Simulation summary

Q: What does rVV10 give for CO2 (carbon dioxide) [P4_2/mnm] (remark: doubtful: two programs disagree under rVV10)?
A: The cell volume V is 83.75 Å³ and the number of formula units Z is 2.

Task: estimate the r2SCAN result for Tl2In3Re5O20 [C2/c].
Answer: volume of the conventional unit cell 2138 Å³ and number of atoms in the cell 120

Q: What does PBE give for RbHg2BO3F2 [R32]?
A: The conventional cell volume (hexagonal axes, 27 atoms) is 599.1 Å³.

Task: estimate the r2SCAN result for AlCu [P6_3/mmc].
Answer: cell volume V 52.95 Å³ and number of atoms in the cell 4

Q: What does r²SCAN+rVV10 give for K4Sr12Sn7Bi12 [P-43n]?
A: The unit cell volume is 2708 Å³ and the number of atoms in the cell is 70.

Task: estimate the r2SCAN result for Hf2CoRhSb2 [Pm].
Answer: unit cell volume (24 atoms) 465.8 Å³ and volume per atom 19.41 Å³

Task: estimate the r²SCAN+SOC result for LiCa2Y3S6 [C2/m].
Answer: cell volume V 515.0 Å³, number of atoms in the cell 24 and volume per atom 21.46 Å³

Task: estimate the HSE06 result for WSi2 [Pnma].
Answer: cell volume V (12 atoms) 168.4 Å³

Q: What does r2SCAN give for Ac2NiCoO6 [P4/mmm]?
A: The volume of the unit cell is 118.2 Å³ and the number of atoms in the cell is 10.

Task: estimate the r²SCAN+D3(BJ)-ATM result for V6AlSn [P3].
Answer: unit cell volume 342.0 Å³ and number of atoms in the cell 24

Task: estimate the PBE result for GeMoCSn [Pmm2].
Answer: conventional cell volume 79.91 Å³, number of formula units Z 1 and volume per atom 19.98 Å³

Q: What does r²SCANh give for orthorhombic lanthanum lutetium oxide?
A: The unit cell volume (20 atoms) is 292.0 Å³ and the volume per atom is 14.60 Å³.

Task: estimate the r2SCAN result for NiOs3Si4 [R3].
Answer: unit cell volume (hexagonal axes) 307.2 Å³ and number of formula units Z 3

Q: What does r²SCAN+U give for LaMnAlO4 [I4mm]?
A: The cell volume is 164.6 Å³ and the number of atoms in the cell is 14.

Task: estimate the GFN1-xTB (tight binding) result for In2Al4P3As3 [P3m1].
Answer: unit cell volume (Z = 1) 277.3 Å³ and volume per atom 23.10 Å³

Q: What does PBEsol give for ScZrNi4Al2 [P-6m2]?
A: The conventional cell volume is 113.5 Å³ and the number of formula units Z is 1.

Task: estimate the HSE06 result for Zr6N [P-31m].
Answer: volume of the unit cell 144.3 Å³ and number of formula units Z 1

Q: What does r2SCAN give for SrNbNO2 [P4/mmm]?
A: The unit-cell volume is 66.15 Å³ and the number of atoms in the cell is 5.

Q: What does PBE give for Sc2Nb2AuAg [Cm]?
A: The cell volume (12 atoms) is 231.6 Å³.

Task: estimate the r2SCAN result for Zr2Mn3Co3Ir2 [I-4].
Answer: unit-cell volume 583.2 Å³ and number of atoms in the cell 40

Q: What does r2SCAN give for LaIr2Zn4 [P42/mnm]?
A: The conventional cell volume is 241.2 Å³, the number of formula units Z is 2 and the volume per atom is 17.23 Å³.

Task: estimate the SevenNet-0 (machine-learned potential) result for AgInSe2O8 [C2/m].
Answer: unit cell volume (24 atoms) 380.4 Å³

Q: What does PBEsol give for Ca2MgSe3 [Immm]?
A: The unit-cell volume is 283.6 Å³ and the number of atoms in the cell is 12.

Q: What does PBEsol give for AgInTe2 [I-42d]?
A: The unit cell volume is 528.0 Å³ and the number of atoms in the cell is 16.

Q: What does r2SCAN give for NaCaCuCl4 [Pnma]?
A: The cell volume V is 690.8 Å³ and the number of formula units Z is 4.

Q: What does PBEsol give for BaSr3Sn4O12 [P4/mmm]?
A: The unit cell volume is 270.6 Å³ and the number of formula units Z is 1.

Task: estimate the r2SCAN result for ThV2O6 [C2/m].
Answer: cell volume V (18 atoms) 227.5 Å³

Q: What does r2SCAN give for PtPdSi [F-43m]?
A: The unit-cell volume is 184.1 Å³ and the number of atoms in the cell is 12.

Q: What does PBEsol give for BiSbOTe2 [Cmc21]?
A: The volume of the conventional unit cell (20 atoms) is 532.7 Å³.

Q: What does MACE-MPA-0 (machine-learned potential) give for KAgReCl6 [P312]?
A: The cell volume V (Z = 1) is 276.5 Å³.

Q: What does r²SCAN+D3(BJ) give for Sb4STe5 [Cm]?
A: The unit cell volume (20 atoms) is 630.2 Å³.

Q: What does r2SCAN give for Ni9Si2As [P-3m1]?
A: The cell volume V (12 atoms) is 127.8 Å³.